Simulation summary

compound	space group	theory	auxiliary-field QMC bulk modulus B [GPa]	equilibrium volume V0 from auxiliary-field QMC [Å^3/atom]	AFQMC volume correction [%]
ThCN	C2/m, no. 12	AFQMC on the volume (with the RPA's size correction)	105	16.97	0.1